First-principles data

r²SCAN gives Ca2Pt2O7 in Fd-3m a main component Vzz of the EFG tensor at Ca of -6.17 ×10²¹ V/m², a Ca-site field-gradient asymmetry parameter of 0.00, a Ca quadrupolar coupling constant CQ (absolute value) of 6.09 MHz and a highest ν_NQR(Ca) of 1.31 MHz.
r²SCAN predicts that Ta5Ga2Ge in I4/mcm, No. 140 has a main component Vzz of the EFG tensor at Ga of 5.98 ×10²¹ V/m², a Ga-site field-gradient asymmetry parameter of 0.27, a Ga quadrupolar coupling constant CQ (absolute value) of 24.7 MHz, a highest ν_NQR(Ga) of 12.5 MHz, a main component Vzz of the EFG tensor at Ge of 9.49 ×10²¹ V/m² and a Ge-site field-gradient asymmetry parameter of 0.00.
r²SCAN gives Y3In3Al in C2/m a main component Vzz of the EFG tensor at Al of 1.03 ×10²¹ V/m², an Al-site field-gradient asymmetry parameter of 0.10, an Al quadrupolar coupling constant CQ (absolute value) of 3.64 MHz and a highest ν_NQR(Al) of 1.09 MHz.
r²SCAN gives Au4In2Si in P21/m, No. 11 a main component Vzz of the EFG tensor at Si of 1.87 ×10²¹ V/m² and a Si-site field-gradient asymmetry parameter of 0.23.
r²SCAN gives Sn2OF2 in P42/nmc, No. 137 a main component Vzz of the EFG tensor at Sn of -31.3 ×10²¹ V/m², a Sn-site field-gradient asymmetry parameter of 0.27, a main component Vzz of the EFG tensor at O of 3.62 ×10²¹ V/m², an O-site field-gradient asymmetry parameter of 0.20, an O quadrupolar coupling constant CQ (absolute value) of 2.24 MHz and a highest ν_NQR(O) of 0.668 MHz.
r2SCAN+rVV10 predicts that Ag(O2)F2 in C2/m has a main component Vzz of the EFG tensor at F of 11.1 ×10²¹ V/m² and a F-site field-gradient asymmetry parameter of 0.83.
r²SCAN predicts that La3Pt8In in R3m, No. 160 has a main component Vzz of the EFG tensor at In of -3.88 ×10²¹ V/m², an In-site field-gradient asymmetry parameter of 0.00, an In quadrupolar coupling constant CQ (absolute value) of 72.5 MHz and a highest ν_NQR(In) of 12.1 MHz.
r²SCAN gives CaY2Mg3 in P4/mmm a main component Vzz of the EFG tensor at Ca of -1.09 ×10²¹ V/m², a Ca-site field-gradient asymmetry parameter of 0.00, a Ca quadrupolar coupling constant CQ (absolute value) of 1.07 MHz, a highest ν_NQR(Ca) of 0.230 MHz, a main component Vzz of the EFG tensor at Y of 1.79 ×10²¹ V/m² and an Y-site field-gradient asymmetry parameter of 0.00.